Computed values

DFT-HSE06 gives amorphous germanium-silicon-tellurium (24 at.% Ge, 10 at.% Si and 66 at.% Te) (remark: a learned potential made the glass) a computed gap without tail states of 1.375 eV. DFT-HSE06 gives amorphous germanium-tellurium (28 at.% Ge and 72 at.% Te) (remark: a learned potential made the glass) a computed gap without tail states of 1.271 eV.